Task: estimate the r2SCAN+rVV10, for its lowest face result for BaTa18Mo16As4 [P4/mmm].
Answer: specific surface energy 0.87 J/m2 and work function 3.60 eV